{"compound": "hexagonal Sn₃Pt₂NiY₃", "space_group": "P6̄2m", "system": "119Sn Mössbauer parameters", "method": "r2SCAN", "Sn isomer shift relative to CaSnO₃ or SnO₂ [mm/s]": 1.68, "quadrupole splitting ΔE_Q of Sn [mm/s]": -0.66, "principal EFG component V_zz at the Sn site [×10²¹ V/m²]": 7.92, "asymmetry parameter of the electric field gradient at Sn": 0.15}